Hf3SiO8 (I-42m), holes by HSE06 + SOC -> Seebeck coefficient at 600 K (doping 1e+18 per cm³) 816 μV/K, Seebeck coefficient at 600 K (doping 1e+19 per cm³) 618 μV/K, Seebeck coefficient at 600 K (doping 1e+20 per cm³) 421 μV/K, Seebeck coefficient at 600 K (doping 1e+21 per cm³) 230 μV/K
NaTbO2 (I41/amd), holes by r²SCAN + SOC -> Seebeck coefficient at 600 K (doping 1e+18 per cm³) 800 μV/K, Seebeck coefficient at 600 K (doping 1e+19 per cm³) 601 μV/K, Seebeck coefficient at 600 K (doping 1e+20 per cm³) 403 μV/K, Seebeck coefficient at 600 K (doping 1e+21 per cm³) 206 μV/K
KLaPdO3 (C2/m), electrons by r²SCAN + SOC (remark: The undoped crystal's own electrons and holes change the coefficient by 10 μV/K or more up to 10¹⁸ per cm³ at 600 K and up to 10¹⁹ at 900 K, and the second set's often at heavier doping and lower temperature too. Those values hang on the gap, and on giving electrons and holes the same relaxation time. r2SCAN usually makes a gap too narrow. HSE06 gives these bands a gap of 2.19 eV) -> Seebeck coefficient at 600 K (doping 1e+18 per cm³) -588 μV/K, Seebeck coefficient at 600 K (doping 1e+19 per cm³) -449 μV/K, Seebeck coefficient at 600 K (doping 1e+20 per cm³) -255 μV/K, Seebeck coefficient at 600 K (doping 1e+21 per cm³) -89 μV/K
3R-Ta2CS2 (R-3m), negative charge carriers (e⁻) by r²SCAN + SOC (remark: The undoped crystal's own electrons and holes change the coefficient by 10 μV/K or more up to 10²¹ per cm³ at 300 K, up to 10²¹ at 600 K and up to 10²¹ at 900 K, and the second set's often at heavier doping and lower temperature too. Those values hang on the overlap, and on giving electrons and holes the same relaxation time. r2SCAN can close a real gap) -> Seebeck coefficient at 600 K (doping 1e+18 per cm³) -18 μV/K, Seebeck coefficient at 600 K (doping 1e+19 per cm³) -18 μV/K, Seebeck coefficient at 600 K (doping 1e+20 per cm³) -18 μV/K, Seebeck coefficient at 600 K (doping 1e+21 per cm³) -15 μV/K
monoclinic La4N2S3 (C2/m), negative charge carriers (e⁻) by HSE06 + SOC -> Seebeck coefficient at 600 K (doping 1e+18 per cm³) -626 μV/K, Seebeck coefficient at 600 K (doping 1e+19 per cm³) -428 μV/K, Seebeck coefficient at 600 K (doping 1e+20 per cm³) -231 μV/K, Seebeck coefficient at 600 K (doping 1e+21 per cm³) -53 μV/K
monoclinic Sr3Ta2O8 (C2/c), negative charge carriers (e⁻) by HSE06 + SOC -> Seebeck coefficient at 600 K (doping 1e+18 per cm³) -745 μV/K, Seebeck coefficient at 600 K (doping 1e+19 per cm³) -546 μV/K, Seebeck coefficient at 600 K (doping 1e+20 per cm³) -349 μV/K, Seebeck coefficient at 600 K (doping 1e+21 per cm³) -156 μV/K
tetragonal Ca2Mg2GeSi (P4mm), negative charge carriers (e⁻) by HSE06 + SOC -> Seebeck coefficient at 600 K (doping 1e+18 per cm³) -103 μV/K, Seebeck coefficient at 600 K (doping 1e+19 per cm³) -390 μV/K, Seebeck coefficient at 600 K (doping 1e+20 per cm³) -229 μV/K, Seebeck coefficient at 600 K (doping 1e+21 per cm³) -89 μV/K
Ca2AlSbO6 (P21/c), electrons by r²SCAN + SOC -> Seebeck coefficient at 600 K (doping 1e+18 per cm³) -501 μV/K, Seebeck coefficient at 600 K (doping 1e+19 per cm³) -305 μV/K, Seebeck coefficient at 600 K (doping 1e+20 per cm³) -130 μV/K